| formula | symmetry | theory | occupation n_3d per Ti atom | EF-referenced center of mass of the occupied Ti 3d partial DOS [eV] | occupation n_4d per Pd atom | EF-referenced center of mass of the occupied Pd 4d partial DOS [eV] | occupation n_5d per Pt atom | EF-referenced center of mass of the occupied Pt 5d partial DOS [eV] |
|---|---|---|---|---|---|---|---|---|
| Ti₃Pd₂Pt | P4/mmm | r2SCAN | 2.8 | -1.91 | 9.2 | -3.81 | 8.9 | -4.26 |